We ran HSE06 on a vacancy of Cd next to a vacancy of Te in zinc-blende CdTe (space group F-43m) and found that its metastable (+2/+1) charge transition level above the VBM is 0.22 eV and its metastable (+2/+1) charge transition level below the CBM is 1.30 eV. We ran HSE06 on Be on Al's site next to Be on Al's site in wurtzite AlN (space group P63mc) and found that its metastable (0/−1) charge transition level above the VBM is 0.88 eV and its metastable (0/−1) charge transition level below the CBM is 4.72 eV. We ran HSE06 on Al on Y's site next to N on O's site in cubic Y2O3 (space group Ia-3) and found that its metastable (+2/+1) charge transition level above the VBM is 2.58 eV, its metastable (+2/+1) charge transition level below the CBM is 3.08 eV, its metastable (+1/0) charge transition level above the VBM is 2.02 eV and its metastable (+1/0) charge transition level below the CBM is 3.64 eV. We ran r²SCAN on C incorporated on the O sublattice paired with C incorporated on the O sublattice in c-diindium trioxide (remark: C_O–C_O(+6) may not be converged; a level of C_O–C_O may be missing) and found that its metastable (+7/+6) charge transition level above the VBM is -0.74 eV and its metastable (+6/+5) charge transition level above the VBM is -0.02 eV. When H in an interstitial position paired with H in an interstitial position in cuprite red copper oxide is calculated with r²SCAN (remark: the host may rearrange around H_i–H_i(-2)), the metastable (−1/−2) charge transition level above the VBM is 1.07 eV. When H in an interstitial position paired with Be incorporated on the Al sublattice in cubic aluminium arsenide is calculated with r²SCAN (remark: Be_Al–H_i(-2) is lower with its parts further apart), the metastable (−1/−2) charge transition level above the VBM is 0.81 eV. When N incorporated on the O sublattice paired with Hf incorporated on the Al sublattice in sapphire (aluminum(III) oxide) is calculated with r²SCAN, the metastable (+3/+2) charge transition level above the VBM is -0.36 eV. We ran r²SCAN on C on N's site next to interstitial O in beta-Si3N4 (space group P63/m) and found that its metastable (−1/−2) charge transition level above the VBM is 4.02 eV. We ran HSE06 on B on Si's site next to P on Si's site in Si2N2O (space group Cmc21) (remark: some electrons of B_Si–P_Si(-4) may be the host's own; B_Si–P_Si(-4) may not be converged; the host may rearrange around B_Si–P_Si(-4)) and found that its metastable (−3/−4) charge transition level above the VBM is 6.43 eV and its metastable (−3/−4) charge transition level below the CBM is 0.18 eV. When H in an interstitial position paired with a Si vacancy in zircon-type ZrSiO$_4$ is calculated with HSE06, the metastable (−1/−2) charge transition level above the VBM is 2.27 eV, the metastable (−1/−2) charge transition level below the CBM is 4.18 eV, the metastable (−2/−3) charge transition level above the VBM is 2.40 eV and the metastable (−2/−3) charge transition level below the CBM is 4.05 eV. When Si incorporated on the Hf sublattice paired with La incorporated on the Hf sublattice in baddeleyite-type hafnium(IV) oxide is calculated with r²SCAN, the metastable (−1/−2) charge transition level above the VBM is 4.57 eV. When Sr incorporated on the Zr sublattice paired with Al incorporated on the Zr sublattice in monoclinic zirconium(IV) oxide is calculated with r²SCAN (remark: the host may rearrange around Al_Zr–Sr_Zr(-1)), the metastable (−1/−2) charge transition level above the VBM is 1.18 eV. When an oxygen divacancy in quartz (silicon(IV) oxide) (space group P3$_2$21) is calculated with r²SCAN, the metastable (+1/0) charge transition level above the VBM is 1.33 eV. When Ti incorporated on the Hf sublattice paired with Mg incorporated on the Hf sublattice in hafnium zirconate (HfZrO$_4$) (space group Pc) (compositionally ordered alloy) is calculated with HSE06, the metastable (0/−1) charge transition level above the VBM is 1.20 eV, the metastable (0/−1) charge transition level below the CBM is 4.38 eV, the metastable (−1/−2) charge transition level above the VBM is 1.06 eV and the metastable (−1/−2) charge transition level below the CBM is 4.53 eV. We ran r²SCAN on N incorporated on the O sublattice paired with Ga incorporated on the Mg sublattice in rock-salt magnesium monoxide and found that its metastable (0/−1) charge transition level above the VBM is 5.56 eV and its metastable (−1/−2) charge transition level above the VBM is 5.58 eV. We ran r²SCAN on H in an interstitial position paired with a Si vacancy in zircon-type hafnium(IV) silicate (remark: the host may rearrange around v_Si–H_i(0)) and found that its metastable (0/−1) charge transition level above the VBM is 2.07 eV.